Simulation summary

At the PBEsol level, Ca₆HfSe₆S₂ in I4/mmm shows an electron band mass of 0.50 mₑ.
At the HLE17 level, In₂C₃N₆ in C2/m shows an electron band mass of 0.63 mₑ.
At the r2SCAN+U level, La₂ZnMnO₆ in C2/m shows an electron band mass of 1.10 mₑ.
At the r2SCAN level, Y₂CrO₆ in I4̄2m shows an electron band mass of 2.00 mₑ.
At the r2SCAN level, Li₂CrPoO₆ in R3 shows an electron band mass of 3.90 mₑ.
At the r2SCAN+U level, CrVMo₂O₆ in R3 shows an electron band mass of 22.00 mₑ.
According to r2SCAN+U, MgMnV₄O₁₂ in C2 has an electron band mass of 11.00 mₑ.
According to r2SCAN, K₃NaAg₂SbBi in Imm2 has an electron band mass of 0.29 mₑ.
At the r2SCAN+rVV10 level, Ga2TeSeS in Cc shows an electron band mass of 0.37 mₑ.
According to r2SCAN+rVV10, SnH₃SBr₃ in Pmc2₁ has an electron band mass of 0.21 mₑ.
At the r2SCAN+rVV10 level, ordered Na₁.₅Li₀.₅PaTe₃ in C2/m shows an electron band mass of 9.80 mₑ.
According to r2SCAN+rVV10, Rb₂TaSeCl₅ in I4mm has an electron band mass of 1.90 mₑ.
At the rVV10 level, C₂₆H₂₀N₂O₄Te₄ in C2/c shows an electron band mass of 1.98 mₑ.
At the r2SCAN+rVV10 level, C₅H₁₁Cl₂N₃ in P2₁ shows an electron band mass of 3.80 mₑ.
At the r2SCAN level, LaCsSe₂ in R3̄m shows an electron band mass of 0.58 mₑ.
At the PBEsol level, Cs₃Ag₂Cl₃I₂ in I4/mmm shows an electron band mass of 0.40 mₑ.